Computed values

Q: What does LDA give for CaNi2AgZn2 (P-3m1)?
A: The frequency of the lowest Γ-point optical mode (negative values denote imaginary frequencies) is 88.91 cm⁻¹.

Task: estimate the r2SCAN result for Pd6ZrLa (No. 123).
Answer: C11 221 GPa, C12 106 GPa, C13 108 GPa, C33 214 GPa, C44 66.1 GPa and C66 72.9 GPa

Task: estimate the r2SCAN result for a (010)-oriented surface of Al2PtY (No. 63) (terminated by Y over 2 Al).
Answer: work function φ 2.90 eV

Task: estimate the r2SCAN result for Sr2CuO2Cl2 (I4/mmm).
Answer: magnetization M 0.00 μB/atom

Task: estimate the HSE06 result for Co2Cr2VNb3 (No. 25).
Answer: computed band gap 0.00 eV

Task: estimate the r²SCAN+rVV10 result for amorphous Al80B13Ca7 oxide (remark: a learned potential made the glass).
Answer: density (d) 3.010 g/cm3, E-modulus 126.374 GPa, mean coordination of the cations 4.510, average bond length d_avg 1.827 angstrom and energy of formation from the elements -3.144 eV atom⁻¹

Task: estimate the PBEsol result for ordered Hg0.5Zn0.5S (No. 160).
Answer: frequency of the lowest Γ-point optical mode (negative values denote imaginary frequencies) 21.32 cm⁻¹

Task: estimate the r2SCAN result for the (110) surface of L12 Ni3Pd (Pm-3m) (ending in half a plane of Ni over NiPd).
Answer: work function φ 4.54 eV

Q: What does HSE06 give for V2SnO7 (No. 205)?
A: The computed band gap is 4.28 eV.

Q: What does r²SCAN+rVV10 with HSE06 band edges give for I4/mmm Nd2O2Te(103) on Fm-3m PbS(100) (remark: 4f levels left out)?
A: The barrier height for holes going from Nd2O2Te to PbS is -0.324 eV and the barrier height for electrons going from PbS to Nd2O2Te is 1.41 eV.

Task: estimate the r2SCAN result for TiCeNa2S4 (No. 10).
Answer: formation energy from the elements -1.77 eV atom⁻¹

Q: What does r2SCAN give for amorphous AlSiON (20.2 at.% Al, 20.2 at.% Si, 36.9 at.% O and 22.6 at.% N) (remark: a learned potential made the glass)?
A: The static relative permittivity is 7.491.